BaPdS₂ [Cmcm], P_S defect / HSE06 / (0/+) charge transition level above the VBM: 0.77 eV / (0/+) charge transition level below the CBM: 0.43 eV / (-/0) charge transition level above the VBM: 1.11 eV / (-/0) charge transition level below the CBM: 0.09 eV
Be₂ZnCd₂SSe₄ [Cm], ordered P1 structure with 50% unlike-atom pairs / HSE06 / formation energy per atom: -0.80 eV/atom
In3AlSb4 [P-43m], at 300 K / r2SCAN+rVV10 / lattice component of thermal conductivity (κ_l): 12 W m⁻¹ K⁻¹ / κ_L (isotopically pure): 12 W m⁻¹ K⁻¹ / lattice thermal conductivity at a grain size of 100 nm: 4.6 W m⁻¹ K⁻¹ / thermal diffusivity α (lattice only): 10 mm²/s / isochoric heat capacity Cv: 1.19 MJ/(m³ K) / mode-heat-capacity-weighted average anharmonic linewidth as a percentage of frequency: 0.75
Co [Fm-3m] / MEAM (force field) / polycrystalline longitudinal elastic wave velocity v_l: 5.942 km/s / transverse wave speed c_T in a polycrystalline solid: 3.159 km/s / Θ_D (elastic): 471.8 K [observed: Debye temperature 410 K (cubic); Co (P63/mmc): transverse speed of sound 3000 m/s; Co (hcp, P63/mmc): longitudinal speed of sound 5730 m/s (293 K)]
K(H₂S)(SH) [Cmc2₁] / r2SCAN+rVV10 / m_e*[100]: 0.61 mₑ / m_e* along b: 1.1 mₑ / electron effective mass along the c axis: 1.4 mₑ
Fe₂Pt₉Ag [P4/mmm] / r2SCAN / magnetisation μ_0M: 0.63 T / spin polarization ratio at the Fermi level: -4 %
CsAsN2 [Fd-3m] / PET-OMat-S (machine-learned potential) / frequency of the lowest Γ-point optical mode (negative values denote imaginary frequencies): -181.6 1/cm
RhIrS3 [Pca21] / r2SCAN+rVV10 / theoretical density: 8.31 g/cc / formation energy ΔE_cp relative to the most competing phases: -1 meV/atom / cohesive energy: 5.11 eV/atom
Ra₂OBrF [P3m1] / r2SCAN+rVV10 / energy separation ΔE to the next valence band: 0.09 eV
Ba₂Cu₂ZrS₅ [C2/m] / r2SCAN / high-frequency dielectric constant: 7.74 / ionic permittivity: 20.5 / index of refraction (n): 2.78 / n_max − n_min: 0.412 / sub-bandgap reflectance: 0.222 / clamped-ion polarisability: 36.9 Å³ per formula unit
BaSr₂CoO₅ [I4/mcm], 300 K / r2SCAN+U / Λ_median of heat-carrying phonons: 11 nm / median group velocity v_g of the heat carriers: 2.6 km/s / thermal-conductivity-weighted median phonon lifetime: 3.7 ps
chalcopyrite BeGeN₂ / r2SCAN+rVV10 / theoretical density: 4.98 g/cc / formation energy ΔE_cp relative to the most competing phases: -169 meV/atom / cohesive energy: 5.21 eV/atom
Zr4SnGeC2 [P-6m2] / r2SCAN / Zr 4d contribution to N(E_F) in states per eV per Zr atom: 0.46 / Sn 5s contribution to N(E_F) in states per eV per Sn atom: 0.011 / Sn 5p contribution to N(E_F) in states per eV per Sn atom: 0.13 / Ge 4s contribution to N(E_F) in states per eV per Ge atom: 0.013 / Ge 4p contribution to N(E_F) in states per eV per Ge atom: 0.30 / C 2p contribution to N(E_F) in states per eV per C atom: 0.040
La₂C₂Se [C2/c] / r2SCAN / interband imaginary permittivity ε″ at 3 eV: 3.3 / interband imaginary permittivity ε″ at 5 eV: 5.6
CaMg₂Br₆ [C2/m] / r2SCAN+rVV10 / in-plane conduction-band effective mass: 0.43 mₑ / n-type DOS effective mass: 0.45 mₑ / conduction-band effective DOS at 300 K: 7.7e+18 cm^-3 / energy distance from the lowest conduction band to the next: 0.31 eV / effective hole mass: 1.3 mₑ / in-plane hole effective mass m*_h,∥: 4.0 mₑ
ZrC (100) on an AgLaOS (001) substrate / r2SCAN+rVV10 (remark: this method failed a lab check: work of separation) / work of separation: 1.46 J/m²